C13H10CuN2O6 (P-1, no. 2) by DFT-HSE06 -> theoretical electronic band gap 3.52 eV
Ti4AuC2P (P-6m2, no. 187) by DFT-r2SCAN -> imaginary part of the dielectric constant due to interband transitions at 3 eV 15, imaginary part of the dielectric constant due to interband transitions at 5 eV 12